formula; space group; system; method; remark; result
trigonal Ga7 In1 S2 Se6; P3m1, No. 156; pressure: 1.5 GPa; PET-OMAD-S+D3(BJ) (machine-learned potential); -; lowest optical phonon frequency at Γ (imaginary shown as negative) 19.01 cm⁻¹
V8N (210)/PdHg (101); -; -; r2SCAN+rVV10; -; "work of separation 3.69 J m⁻²; closest atomic contact across the interface 2.56 Å; Φ(V8N) − Φ(PdHg) -0.582 eV"
tetragonal HfRu2Si2 (hafnium ruthenium silicide); I4/mmm, No. 139; (100) surface plane, film 6.1 angstroms in thickness; DFT-r2SCAN; -; calculated energy band gap 0.00 eV
trigonal Rh-Co compound Rh7Co2; P-31m, No. 162; (10-10) surface plane, film 7.9 angstroms in thickness; DFT-r2SCAN; not the ground state; "mean NN distance 2.500 Å; distance between the top and bottom atomic planes of the slab 6.445 Å; shortest nearest-neighbor distance 2.403 Å"
Cs2RbI3; P-3m1; -; DFT-HSE06; -; atomic volume 56.9 Å³ per atom
rhombohedral Sr-Ni-Pd compound Sr3NiPd8; R3m, No. 160; double counting: fixed, bands: r2scan, kelvin: 600; r2SCAN+DMFT at 600 K with a fixed double counting; -; magnetic-ion character at the poorer band edge in DMFT, set to 0 if gapless or if a wide band determines the gap 0.00 %
NdCo9Si2; I41/amd; -; DFT-r2SCAN; -; "non-4f contribution to the total magnetic moment 12.82 μB per formula unit; magnetization excluding 4f moments 1.00 T; spin polarization P at E_F (%, excl. 4f moments) -27"
hexagonal La-Mg-Pt-Cu compound La3Mg3Pt2Cu; P-62m, No. 189; -; DFT-r2SCAN; -; "hyperbolic spectral bandwidth Δ(ħω) 0.00 eV; mean imaginary part of the interband dielectric function from 800 to 2500 nm 41"
hexagonal Sr-Pt-Ga compound Sr2PtGa3; P6_3/mmc, No. 194; -; DFT-r2SCAN; -; resistivity–mean free path product along the worst axis 29.2 ×10⁻¹⁶ Ω m²
amorphous H50Si32N18 at 1.859 g/cm³; -; -; r2SCAN+rVV10; a learned potential made the glass; "minimum thermal conductivity at 300 K (Cahill-Pohl model) 1.2 W/(m·K); high-T Cahill-Watson-Pohl minimum thermal conductivity 1.4 W/(m·K); longitudinal speed of sound 5.72 km/s; shear wave speed 3.05 km/s"
orthorhombic Sc2Mn3Si5 (scandium manganese silicide); Ibam, No. 72; -; r2SCAN + spin-orbit coupling; -; "magnetocrystalline anisotropy K 0.17 MJ/m³; magneto-crystalline anisotropy energy E_MCA 0.052 meV per magnetic atom; μ₀M_spin 0.05 T"
rhombohedral RhPuF6 (rhodium plutonium fluoride); R-3, No. 148; -; DFT-r2SCAN; -; "energy above the ground-state hull 120 meV atom⁻¹; cohesive energy of the solid 4.66 eV/atom; mass density 6.34 g/cm^3; SOC-corrected formation energy -2.904 eV/atom"